Calculated properties

MoWCo4Ni2 (Cmmm), -1.2% biaxial strain in the (010) plane / v2-sregTM / D(E) averaged from about 0.2 eV below to about 0.2 eV above E_F: 1.105 states/eV per atom
TiAu4 (I4/m) / DFT-LDA / D(E) averaged from about 0.2 eV below to about 0.2 eV above E_F: 0.690 states/eV per atom